Compound & Space group & Case & Method & Remark & Result & measured \\
\hline
melilite-type CoBa$_{2}$Si$_{2}$O$_{7}$ & - & temperature: 600 K & r2SCAN+U & - & 50% thermal conductivity accumulation frequency 41 cm⁻¹; 90% thermal conductivity accumulation frequency 183 cm⁻¹ & - \\
magnesium cadmium zinc sulfide (Mg$_{2}$CdZn$_{3}$S$_{6}$) & Cm & Br replacing S (next to 2 Cd and 2 Zn), on 1 of 12 sublattice sites & DFT-PBEsol & doubtful: it relaxed to a cell whose proportions differ from the given one's by over 8% & ΔE$_{sub}$ 1.63 eV & - \\
rubidium sodium rhodium hydride (Rb$_{2}$NaRhH$_{6}$) & P$\bar{3}$m1 & temperature: 300 K & DFT-r2SCAN & - & κ$_{L}$,a 2.6 W/(m K); lattice thermal conductivity along [010] 2.6 W/(m K); κ$_{L}$ along c 4.7 W/(m K) & - \\
Pm-3m Ca3BiN(100) on I4/mmm Ca4As2O(001) & - & - & r2SCAN+rVV10 & - & work of separation W$_{sep}$ 1.04 J m⁻²; shortest nearest-neighbor distance across the interface 2.19 angstrom; interfacial dipole -0.59 eV & - \\
magnesium nickel palladium fluoride (MgNiPdF$_{6}$) & P4$_{2}$nm & temperature: 300 K & r2SCAN+U & - & κ$_{ph}$ 7.9 W/(m K); isotope-pure lattice thermal conductivity (LTC) 8.0 W/(m K); κ$_{L}$ at 100 nm grain size 5.7 W/(m K); phononic thermal diffusivity 2.7 mm²/s; isochoric volumetric heat capacity 2.91 MJ/(m³ K); anharmonic phonon linewidth as a percentage of phonon frequency (weighted by heat capacity) 1.6 & - \\
monoclinic SiAs & C2/m & Ge on As's site, site 4i at 0.33 0 0.33, in the growth that favours it most & r2SCAN+rVV10 with HSE06 band edges & - & defect formation energy E^f for a mid-gap Fermi level 0.64 eV & - \\
FePtCl$_{6}$·6H$_{2}$O & P$\bar{1}$ & - & r2SCAN+U+rVV10 & - & energy separation to the next valence band of the same spin 1.88 eV; energy spacing ΔE between the α- and β-spin valence-band tops 1.50 eV & - \\
rutile tin dioxide & - & - & GLLB-SC & - & electron effective mass m* 0.25 m0 & electron mass = 0.3 m_e (density-of-states) \\